First-principles data

With r2SCAN, we obtain for Sc3InSe in P21/m, no. 11 a conventional cell volume of 221.8 Å³, a number of formula units Z of 2 and a volume per atom of 22.18 Å³.
Calculations on LaCO3F in P-62m with LDA yield a conventional cell volume of 215.1 Å³ and a number of formula units Z of 3.
Calculations on GaAl2N3 in Cc, no. 9 with HSE06 yield a conventional cell volume of 257.0 Å³, a number of formula units Z of 4 and a volume per atom of 10.71 Å³.
With PBE, we obtain for LiReO4 in P1 a conventional cell volume (18 atoms) of 541.8 Å³.
With r2SCAN, we obtain for Gd5O4(TeO3)2Cl3 in C2/m, no. 12 a conventional cell volume of 694.0 Å³ and a number of formula units Z of 2.
With r2SCAN+U, we obtain for Li2MoO3 in C2/m a conventional cell volume (Z = 4) of 224.4 Å³ and a volume per atom of 9.350 Å³.
With r2SCAN+rVV10, we obtain for LaBN2 in I4/mcm a conventional cell volume (Z = 4) of 213.4 Å³ and a volume per atom of 13.34 Å³.
With r2SCAN, we obtain for Cd4Zn4S7 in F-43m, no. 216 a conventional cell volume of 1293 Å³ and a number of atoms in the cell of 60.